Computed values

Cd3HgSTe3 (Imm2) by MACE-MPA-0 (machine-learned potential) → E$_f$ -0.42 eV per atom
AgAu2Sn2 (P-3m1), no spin by r2SCAN meta-GGA → E$_f$ -0.06 eV per atom
intermetallic ErGa$_4$ (Cmmm) by r2SCAN meta-GGA → E$_f$ -0.39 eV per atom
rubidium copper selenide Rb$_3$Cu$_4$Se$_4$ (C2/m) by DFT (PBE) → E$_f$ -0.62 eV per atom
chromium thorium sulfide CrThS$_3$ (Pnma) by DFT (PBEsol) → E$_f$ -1.44 eV per atom
Y2Co11Ni6 (R-3m) by r2SCAN meta-GGA → E$_f$ -0.14 eV per atom
potassium beryllium phosphide K$_4$BeP$_2$ (R$\bar{3}$m) by DFT (PBEsol) → E$_f$ -0.36 eV per atom
RuScSr2O6 (P21/c) by r2SCAN meta-GGA → E$_f$ -2.78 eV per atom
Cu3AgO2 (R-3m) by DFT (PBE) → E$_f$ -0.35 eV per atom
C14 Laves phase KAu2 (P63/mmc) by r2SCAN meta-GGA → E$_f$ -0.34 eV per atom
Zn(OH)2·3H2O (Cc) by r2SCAN+rVV10 → E$_f$ -1.14 eV per atom
strontium tin selenide Sr$_3$Sn$_4$Se$_7$ (C2) by r2SCAN meta-GGA → E$_f$ -1.24 eV per atom